Simulation summary

Within r2SCAN meta-GGA, a substitutional Ge impurity at the In site in tetragonal Ca2Au3InAl4 (P-4m2) (1 in every 4 substituted) is found to have a substitution energy of -0.1 eV.

A substitutional Pt impurity at the Ta site in trirutile Ta2VO6 (1 in every 8 substituted) was studied in vdW-DF2 (remark: not the ground state; doubtful: it includes the strain energy of another functional's geometry), where its substitution energy equals 6.9 eV.

Within SevenNet-0 (machine-learned potential), a substitutional Ba impurity at the Sr site in rhombohedral SrY2Al9 (R-3m) (1 in every 4 substituted) is found to have a substitution energy of 0.0 eV.

A substitutional Fe impurity at the Pt site (site 2 of 4) in tetragonal Zr2NbPt9 (P4/mmm) (1 in every 18 substituted) was studied in DFT (PBEsol), where its substitution energy equals 0.9 eV.

Ru substituting for Nb (6-fold site) in Ba5Nb4O15 (P-3m1) (1 in 4) was studied in r2SCAN meta-GGA, where its substitution energy equals 6.9 eV.

A substitutional Ta impurity at the vanadium site in monoclinic NbVS5 (P21/m) (1 in every 4 substituted) was studied in r2SCAN+D3(BJ) (remark: doubtful: the cells may be in different spin or electronic states, so their differences needn't come from the stated change), where its substitution energy equals -1.6 eV.

Within vdW-DF2, a substitutional Sn impurity at the Al site in tetragonal AgCd2AlS4 (I-42m) (1 in every 4 substituted) (remark: doubtful: it includes the strain energy of another functional's geometry) is found to have a substitution energy of 3.1 eV.

A substitutional Pd impurity at the Hg site in hexagonal mercury oxide (1 in every 12 substituted) was studied in MACE-MPA-0 (machine-learned potential) (remark: doubtful: it includes the strain energy of another functional's geometry), where its substitution energy equals 1.1 eV.

As substituting for Ge in Ru4GeSi3 (P4/mmm) (1 in 4) was studied in PET-OMAD-S (machine-learned potential), where its substitution energy equals 0.8 eV.

Within r2SCAN meta-GGA, a substitutional C impurity at the N site (site 2 of 4) in tetragonal Ta2WMo3N4 (P4mm) (1 in every 16 substituted) is found to have a substitution energy of 1.1 eV.

A substitutional N impurity at the S site (4-fold site) in hexagonal trivanadium tetrasulfide (P63/m) (1 in every 16 substituted) was studied in HSE06 hybrid DFT (remark: doubtful: it includes the strain energy of another functional's geometry), where its substitution energy equals 1.1 eV.

P substituting for Se (site 1 of 3) in Nb2W2S5Se3 (P1) (1 in 6) was studied in rVV10, where its substitution energy equals 1.2 eV.

La substituting for Sr in SrPt3P (C2/m) (1 in 6) was studied in r2SCAN meta-GGA (remark: doubtful: the cells may differ in a second way, such as a distortion that only some of them made, so their differences needn't come from the stated change), where its substitution energy equals -1.2 eV.

Br substituting for O (4-fold site) in hexagonal La2O3 (P-3m1) (1 in 27) was studied in DFT (PBEsol), where its substitution energy equals 6.0 eV.

Tl substituting for In in InGa2AlP4 (P3m1) (1 in 4) was studied in r2SCAN meta-GGA, where its substitution energy equals 1.2 eV.

Ca substituting for Sr (4-fold site) in Sr3Mg2 (P4/mbm) (1 in 18) was studied in r2SCAN meta-GGA, where its substitution energy equals 0.0 eV.

A substitutional Ni impurity at the Cu site in cubic CaCu3Ir4O12 (Im-3) (1 in every 6 substituted) was studied in DFT (PBEsol), where its substitution energy equals -0.5 eV.

Cd substituting for Li (site 3 of 3) in Li2NbO3 (C2/m) (1 in 12) was studied in DFT (PBEsol), where its substitution energy equals 4.2 eV.

Within PET-OMAD-S (machine-learned potential), a substitutional Ta impurity at the Re site in tetragonal Ba2CaReO6 (I4/m) (1 in every 4 substituted) is found to have a substitution energy of -4.8 eV.

Within PET-OMat-S (machine-learned potential), C substituting for N (next to 2 Nb and 4 Ta) in TaNb2N3 (P21/m) (1 in 12) is found to have a substitution energy of 1.0 eV.

Within PET-OMat-S (machine-learned potential), a substitutional Hf impurity at the Ti site in cubic TiMnCoPt (F-43m) (1 in every 8 substituted) is found to have a substitution energy of -0.1 eV.

A substitutional As impurity at the Ni site in orthorhombic nickel monoboride (Cmcm) (1 in every 12 substituted) was studied in MACE-MPA-0 (machine-learned potential), where its substitution energy equals 4.1 eV.

Within DFT-LDA, N substituting for O in CsCOF3 (P21/c) (1 in 4) (remark: doubtful: it includes the strain energy of another functional's geometry) is found to have a substitution energy of 5.6 eV.

A substitutional Au impurity at the Ti site in hexagonal trititanium aluminide (P63/mmc) (1 in every 18 substituted) was studied in r2SCAN+rVV10, where its substitution energy equals -0.1 eV.